First-principles data

Task: estimate the DFT (r2SCAN) result for Nb$_3$Ru$_2$Ir (#65).
Answer: ρλ figure of merit along the worst transport axis 7.47 ×10⁻¹⁶ Ω m²